DFT results

Crystal; Symmetry; Functional; Result
RhAs4; P2_1/m, monoclinic; r2SCAN+rVV10; cell volume (Z = 4) 389.0 Å³
Zn2Mg2RbP3; R-3m, rhombohedral; r2SCAN; unit cell volume (hexagonal axes, Z = 3) 538.1 Å³
Be4MgSrN4; P4cc, tetragonal; HSE06; "volume of the unit cell 239.8 Å³; number of formula units Z 2"
W12CrSc7O48; P1, triclinic; r2SCAN; "cell volume V 1227 Å³; number of atoms in the cell 68; volume per atom 18.05 Å³"
Co8Hf3Mg; P3m1, trigonal; r2SCAN; "unit cell volume (Z = 1) 161.9 Å³; volume per atom 13.49 Å³"
MnV3; Cmcm, orthorhombic; r2SCAN; "unit cell volume (16 atoms) 206.2 Å³; volume per atom 12.89 Å³"
NbC; P6_3/mmc, hexagonal; PBEsol; "unit cell volume (4 atoms) 44.63 Å³; volume per atom 11.16 Å³"
MgCu4Al8; I4/mmm; r2SCAN; "unit-cell volume 383.5 Å³; number of formula units Z 2"
Ca2Cd2P3; C2/m; r2SCAN; "unit cell volume (28 atoms) 624.4 Å³; volume per atom 22.30 Å³"
Ti2LaKO6; Fm-3m, cubic; LDA+U; "unit cell volume (40 atoms) 458.4 Å³; volume per atom 11.46 Å³"
LaSbS2Br2; P21/c; HSE06; conventional cell volume (48 atoms) 1461 Å³
Ga27As26N; F-43m; r2SCAN; "cell volume V 4802 Å³; number of atoms in the cell 216"